1. monolayer phosphorene on a Ti (11-20) electrode: r2SCAN+rVV10 (remark: the sheet didn't stay whole) unrelaxed W_sep 8.47 J m-2, interfacial spacing 1.33 Å, work function Φ of the contact 3.25 eV, VL shift on addition of the two-dimensional layer 1.85 eV
2. monolayer α-In2Se3 (octahedral In down) on a Ti (10-10) electrode: r2SCAN+rVV10 (remark: the sheet didn't stay whole) unrelaxed W_sep 6.22 J m-2, interfacial spacing 0.953 Å, work function Φ of the contact 3.68 eV, VL shift on addition of the two-dimensional layer 0.921 eV
3. monolayer phosphorene on a TaSe2 electrode: r2SCAN+rVV10 unrelaxed W_sep 0.307 J m-2, interfacial spacing 3.415 Å, work function Φ of the contact 5.596 eV, VL shift on addition of the two-dimensional layer -0.357 eV
4. monolayer WS2 on a Zn (0001) electrode: r2SCAN+rVV10 unrelaxed W_sep 0.405 J m-2, interfacial spacing 3.241 Å, work function Φ of the contact 4.362 eV, VL shift on addition of the two-dimensional layer 0.107 eV
5. monolayer SnSe on Sb(01-12): r2SCAN+rVV10 unrelaxed W_sep 0.456 J m-2, interfacial spacing 3.33 Å, work function Φ of the contact 4.22 eV, VL shift on addition of the two-dimensional layer -0.0454 eV
6. monolayer α-In2Se3 (tetrahedral In down) on a Ca2N electrode: r2SCAN+rVV10 (remark: the sheet didn't stay whole) unrelaxed W_sep 3.10 J m-2, interfacial spacing 2.29 Å, work function Φ of the contact 3.63 eV, VL shift on addition of the two-dimensional layer 2.09 eV
7. monolayer Bi2Se3 on a Cu (100) electrode: r2SCAN+rVV10 (remark: the sheet didn't stay whole) unrelaxed W_sep 1.78 J m-2, interfacial spacing 2.05 Å, work function Φ of the contact 4.64 eV
8. monolayer PtSe2 on a Tl (0001) electrode: r2SCAN+rVV10 unrelaxed W_sep 0.581 J m-2, interfacial spacing 2.91 Å, work function Φ of the contact 3.63 eV, VL shift on addition of the two-dimensional layer 1.02 eV
9. monolayer PbI2 on a Tl (0001) electrode: r2SCAN+rVV10 unrelaxed W_sep 0.269 J m-2, interfacial spacing 3.428 Å, work function Φ of the contact 3.578 eV, VL shift on addition of the two-dimensional layer 0.113 eV
10. monolayer α-In2Se3 (octahedral In down) on a Co (0001) electrode: r2SCAN+rVV10 (remark: the sheet didn't stay whole) unrelaxed W_sep 2.10 J m-2, interfacial spacing 2.11 Å, work function Φ of the contact 5.13 eV, VL shift on addition of the two-dimensional layer -0.632 eV
11. monolayer ZrSe3 on a TiC (100) electrode: r2SCAN+rVV10 unrelaxed W_sep 0.571 J m-2, interfacial spacing 3.142 Å, work function Φ of the contact 4.603 eV, VL shift on addition of the two-dimensional layer 0.608 eV
12. monolayer MoTe2 on a Pt (100) electrode: r2SCAN+rVV10 unrelaxed W_sep 1.69 J m-2, interfacial spacing 2.38 Å, work function Φ of the contact 5.81 eV, VL shift on addition of the two-dimensional layer -1.39 eV
13. monolayer WSe2 on a TaS2 electrode: r2SCAN+rVV10 unrelaxed W_sep 0.374 J m-2, interfacial spacing 3.176 Å, work function Φ of the contact 6.132 eV, VL shift on addition of the two-dimensional layer -0.729 eV
14. monolayer MoSSe (Se side down) on Zr(0001): r2SCAN+rVV10 (remark: the sheet didn't stay whole) unrelaxed W_sep 2.26 J m-2, interfacial spacing 2.04 Å, work function Φ of the contact 4.37 eV, VL shift on addition of the two-dimensional layer 0.626 eV
15. monolayer WSSe (S side down) on a Td-WTe2 electrode: r2SCAN+rVV10 unrelaxed W_sep 0.272 J m-2, interfacial spacing 3.42 Å, work function Φ of the contact 4.49 eV, VL shift on addition of the two-dimensional layer -0.588 eV
16. monolayer WS2 on a Zr (0001) electrode: r2SCAN+rVV10 unrelaxed W_sep 2.606 J m-2, interfacial spacing 1.837 Å, work function Φ of the contact 4.419 eV, VL shift on addition of the two-dimensional layer 0.082 eV